r2SCAN+D3(BJ)-ATM run on monoclinic Al4GaInP2As4 (Cm, No. 8), under biaxial strain of +2% in the (100) plane finished: average ε∞ = 8.950, polarization-averaged long-wavelength refractive index = 2.992
GGA-PBEsol run on tetragonal Al3CuP2Se2 (P-4m2, No. 115) (remark: doubtful) finished: average ε∞ = 8.300, polarization-averaged long-wavelength refractive index = 2.881
r2SCAN+D3(BJ) run on monoclinic CuAuRb2Se2 (C2/m, No. 12), +1% [100] uniaxial strain finished: average ε∞ = 4.428, polarization-averaged long-wavelength refractive index = 2.104
SG4 run on rhombohedral AuSr2O2Br (R-3m, No. 166) finished: average ε∞ = 3.942, polarization-averaged long-wavelength refractive index = 1.985, birefringence Δn (ne − no) = -0.002
GGA-PBEsol run on monoclinic Zn2Mg2Se3Te (Cm, No. 8) (remark: doubtful) finished: average ε∞ = 6.390, polarization-averaged long-wavelength refractive index = 2.528
GGA-PBEsol run on Pb2SnCdSe4 (Pm) (remark: doubtful) finished: average ε∞ = 11.17, polarization-averaged long-wavelength refractive index = 3.342
GGA-PBEsol run on ZnCd3O8 (R-3) finished: average ε∞ = 4.518, polarization-averaged long-wavelength refractive index = 2.126
GGA-PBEsol run on PbHgTeSe (Cm) (remark: doubtful) finished: average ε∞ = 11.72, polarization-averaged long-wavelength refractive index = 3.424
PBEsol+D4 run on RbNaTeBr6 (P312) finished: average ε∞ = 3.571, polarization-averaged long-wavelength refractive index = 1.890, birefringence Δn (ne − no) = -0.055
r2SCAN meta-GGA run on monoclinic Y4Te3SeF4 (Cm, No. 8) (remark: doubtful) finished: average ε∞ = 6.157, polarization-averaged long-wavelength refractive index = 2.481
EV93 run on Ga2CuAgO4 (P-6m2) (remark: doubtful) finished: average ε∞ = 5.671, polarization-averaged long-wavelength refractive index = 2.381
r2SCAN meta-GGA run on tetragonal Mg4CdSeTe4 (I4/mmm, No. 139), P = 4 GPa (remark: doubtful) finished: average ε∞ = 8.163, polarization-averaged long-wavelength refractive index = 2.857
GGA-PBEsol run on AgAlTe2 (I-42d), +1.6% uniaxial strain along [110] (remark: doubtful) finished: average ε∞ = 9.116, polarization-averaged long-wavelength refractive index = 3.019
GGA-PBEsol run on cubic AgCs3Br4 (Pm-3m, No. 221) finished: average ε∞ = 3.400, polarization-averaged long-wavelength refractive index = 1.844, birefringence Δn (ne − no) = 0.000